## NbIr [P2/m]
PBEsol results
unit cell volume (6 atoms): 93.54 Å³

## SrPbFeBiO$_{6}$ [F$\bar{4}$3m, No. 216]
r2SCAN results
remark: not the ground state; doubtful: the run may have ended in a false, metastable or unconverged electronic or spin state
unit cell volume: 542.0 Å³
number of formula units Z: 4

## MoSTe [F$\bar{4}$3m, No. 216]
HSE12 results
unit cell volume (48 atoms): 1066 Å³

## Zr$_{3}$CN$_{2}$ [C2/m, No. 12]
PET-OMat-S (machine-learned potential) results
unit cell volume (Z = 4): 298.6 Å³

## SiGe [P6$_{3}$/mmc, No. 194]
r2SCAN results
unit cell volume: 71.19 Å³
number of formula units Z: 2
volume per atom: 17.80 Å³

## Cs$_{3}$RbCa$_{2}$F$_{9}$ [P$\bar{3}$m1, No. 164]
r2SCAN results
unit cell volume: 314.2 Å³
number of formula units Z: 1

## Ni$_{5}$FeTe$_{4}$ [Pc, No. 7]
r2SCAN results
unit cell volume (20 atoms): 371.6 Å³

## YCuO$_{3}$ [Pbcm, No. 57]
MACE-MPA-0 (machine-learned potential) results
unit cell volume: 253.3 Å³
number of atoms in the cell: 20

## B2 CsCl
PBE results
unit cell volume (2 atoms): 74.40 Å³
volume per atom: 37.20 Å³

## NbFeB [P$\bar{6}$2m, No. 189]
PBEsol results
unit cell volume (9 atoms): 96.31 Å³
volume per atom: 10.70 Å³

## Na$_{2}$BaSnBr$_{6}$ [R3, No. 146]
r2SCAN results
unit cell volume (hexagonal axes): 1032 Å³
number of atoms in the cell: 30

## YTh3C2 [R3m]
PBEsol results
unit cell volume (hexagonal axes): 416.7 Å³
number of atoms in the cell: 18

## InTe [P6$_{3}$/mmc, No. 194]
CHGNet 0.3.0+D3(BJ) (machine-learned potential) results
remark: doubtful: it relaxed to a cell whose proportions differ from the given one's by over 8%
unit cell volume (Z = 4): 280.3 Å³

## β-tin Si
PBEsol results
unit cell volume (4 atoms): 60.11 Å³
volume per atom: 15.03 Å³

## LaHfNi$_{2}$Ge$_{2}$ [P$\bar{3}$m1, No. 164]
MACE-MPA-0 (machine-learned potential) results
unit cell volume (Z = 1): 110.9 Å³
volume per atom: 18.49 Å³

## PtCu4 [I4/m]
PBEsol results
unit cell volume: 121.6 Å³
number of atoms in the cell: 10

## HgTa$_{2}$O$_{6}$ [Pbcn, No. 60]
HSE06 results
unit cell volume: 451.8 Å³
number of atoms in the cell: 36

## Zn$_{3}$WN$_{4}$ [Pmn2$_{1}$, No. 31]
PET-OMat-S (machine-learned potential) results
unit cell volume: 201.7 Å³
number of atoms in the cell: 16

## RuCo$_{2}$Cu [I$\bar{4}$m2, No. 119]
r2SCAN results
unit cell volume: 96.66 Å³
number of formula units Z: 2

## Sc$_{2}$Ti$_{4}$Ga$_{3}$C$_{3}$ [C2/c, No. 15]
r2SCAN results
unit cell volume: 689.3 Å³
number of formula units Z: 4
volume per atom: 14.36 Å³

## Ca$_{4}$Ag$_{4}$BiSb$_{3}$ [Pm, No. 6]
r2SCAN+D3(BJ)-ATM results
unit cell volume (Z = 1): 299.0 Å³

## Ga$_{2}$AlN$_{2}$As [Imm2, No. 44]
PBEsol results
unit cell volume (Z = 2): 172.0 Å³

## YZr$_{2}$Ge$_{4}$ [Immm, No. 71]
PET-OMAD-S (machine-learned potential) results
unit cell volume (Z = 2): 272.2 Å³
volume per atom: 19.45 Å³

## Nb2Ga [I4/mmm]
PBEsol results
unit cell volume (6 atoms): 100.4 Å³

## Cu2CdSiSe2Te2 [Fmm2]
PET-OMAD-S (machine-learned potential) results
unit cell volume (32 atoms): 787.1 Å³

## florenskyite (TiFeP)
r2SCAN results
unit cell volume (12 atoms): 150.8 Å³

## Co$_{6}$HfZr$_{2}$Si$_{6}$ [Fmmm, No. 69]
r2SCAN results
unit cell volume: 792.6 Å³
number of atoms in the cell: 60
volume per atom: 13.21 Å³

## Fr4H2S [I-42d]
r2SCAN+rVV10 results
unit cell volume: 1039 Å³
number of atoms in the cell: 28
volume per atom: 37.10 Å³

## ZrSn3S4Se4 [P3m1]
rev-vdW-DF2 results
unit cell volume (Z = 1): 293.6 Å³
volume per atom: 24.47 Å³

## LiMgZn$_{3}$Al [R3m, No. 160]
MACE-MPA-0 (machine-learned potential) results
unit cell volume (hexagonal axes, Z = 3): 298.9 Å³
volume per atom: 16.60 Å³

## Cs$_{3}$La$_{2}$LuS$_{6}$ [C2/m, No. 12]
PBEsol results
unit cell volume: 717.5 Å³
number of atoms in the cell: 24
volume per atom: 29.89 Å³

## B2 ScIr [Pm$\bar{3}$m, No. 221]
RPBE results
unit cell volume (Z = 1): 34.38 Å³